Simulation summary

crystal & space group & theory & result \\
\hline
TlPb2BrCl4 & C2/m & r2SCAN shifted to the HSE06 gap with spin–orbit coupling & direct absorption edge (α = 1 μm⁻¹) 3.31 eV; computed excess of the optical onset over the energy gap 0.20 eV; direct absorption edge (α = 10 μm⁻¹) 3.70 eV; α at 589 nm (direct transitions only) 0.00 per μm; ideal solar cell efficiency for a 0.5 μm thick absorber with direct absorption only 2.3 % \\
CsKTeF6 & P3 & r2SCAN & minimum Te–F interatomic distance 1.96 angstrom; minimum K–F interatomic distance 2.63 angstrom; minimum Cs–F interatomic distance 2.98 angstrom \\